First-principles data

compound; symmetry; case; method; remark; result
AlSe; Pnnm; -; r2SCAN; -; volume per atom 26.7 A^3/atom
a-Al5Cu2Fe; -; -; r2SCAN; "a learned potential made the glass; some cells are partly ordered"; "phonon heat capacity Cv(100 K) in the harmonic approximation 0.309 kJ/(kg K); phonon heat capacity Cv(150 K) in the harmonic approximation 0.431 kJ/(kg K); phonon heat capacity Cv(200 K) in the harmonic approximation 0.500 kJ/(kg K); phonon heat capacity Cv(250 K) in the harmonic approximation 0.539 kJ/(kg K); phonon heat capacity Cv(300 K) in the harmonic approximation 0.564 kJ/(kg K); phonon heat capacity Cv(400 K) in the harmonic approximation 0.590 kJ/(kg K)"
Cu2InAlSe4; I-4; missing Al atom (v_Al); r2SCAN with HSE06 band edges; -; "number of unpaired electrons (q = -1) 2; number of unpaired electrons (q = -2) 1"
BeHfN2; P3m1; -; HSE06; -; theoretical direct band gap 3.90 eV
antiperovskite Co3CuN; -; -; r2SCAN; -; theoretical VBM–CBM gap 0.00 eV
non-crystalline Zr18Si11.7Hf3.7O66.7; -; -; r2SCAN+rVV10; "a learned potential made the glass; this method failed its lab check; its conductivities tend to be low"; "κAF(300 K) 0.832 W m-1 K-1; thermal diffusivity D at T = 300 K 0.363 mm²/s"
fibrous red phosphorus (P); -; evaluated at temperature T = 600 K; r2SCAN+rVV10; -; "median MFP of heat-carrying phonons 16 nm; median speed of heat-carrying phonons 2.9 km/s; median τ of heat-carrying phonons 5.2 ps"
Bi2Ge3Te6; R3m; -; r2SCAN+rVV10; -; "√⟨u_c²⟩ of Bi at 298 K 0.144 Å; u_rms of Bi perpendicular to c at 298 K 0.106 Å; √⟨u_c²⟩ of Ge at 298 K 0.145 Å; u_rms of Ge perpendicular to c at 298 K 0.124 Å; √⟨u_c²⟩ of Te at 298 K 0.139 Å; u_rms of Te perpendicular to c at 298 K 0.103 Å"
RbTlSe; P21/m; -; HSE06; -; theoretical VBM–CBM gap 1.91 eV
Li2SiF6; P321; -; r2SCAN; -; total (electronic + ionic) dielectric constant 6.1
Bi3In5S12; C2/m; holes; r2SCAN + spin-orbit coupling; -; "maximum power factor divided by relaxation time at 300 K 4.7 ×10¹⁰ W/(m K² s); maximum power factor divided by relaxation time at 600 K 6.0 ×10¹⁰ W/(m K² s); maximum power factor divided by relaxation time at 900 K 7.2 ×10¹⁰ W/(m K² s)"
non-crystalline Al29.7Mg11.2Ca7.8O27.2N24.1; -; -; r2SCAN+rVV10; a learned potential made the glass; "average Born effective charge of Al 2.48 e; average Born effective charge of Ca 2.37 e; average Born effective charge of Mg 1.95 e; average Born effective charge of N -2.36 e; average Born effective charge of O -2.07 e"
Na2UTi2Te6; C2/m; -; r2SCAN+rVV10; -; volume per atom 30.1 A^3/atom
InGa4P3As2; R3m; under uniaxial strain of +0.5% in the [11-20] direction; SevenNet-0+D3(BJ) (machine-learned potential); -; lowest ω_opt(Γ) (< 0 if imaginary) 38.59 cm-1
La3MnInS7; P63; -; HSE06; -; "high-frequency dielectric constant ε∞ 6.23; RI 2.50; optical anisotropy Δn 0.032; optical reflectivity at photon energies below Eg 0.183; clamped-ion polarisability 43.6 Å³ per formula unit"
MnNi2As; P4/mmm; -1.6% (001) biaxial strain; PBEsol; -; "density of states N(E) averaged over approximately EF ± 0.4 eV 0.595 states/eV per atom; largest atomic spin magnetic moment 2.779 μ_B; strain energy per atom 4.970 meV/atom; ⟨σ∥⟩ (tension positive) -4.395 GPa"